At the r2SCAN level, tetragonal CsGdCo4Si4 (P4/mmm, tetragonal) shows a unit cell volume of 182.7 Å³, a number of atoms in the cell of 10 and a volume per atom of 18.27 Å³.
According to r2SCAN, tetragonal MgHf4Ir5 (P4/mmm, tetragonal) has a unit cell volume of 169.9 Å³ and a number of atoms in the cell of 10.
At the SevenNet-0 (machine-learned potential) level, monoclinic CuAg3In4Te8 (Cm, monoclinic) shows a unit cell volume (Z = 2) of 1097 Å³.
At the r2SCAN level, HgSb2Se2Cl2 (C2/m) shows a unit cell volume (Z = 2) of 413.0 Å³.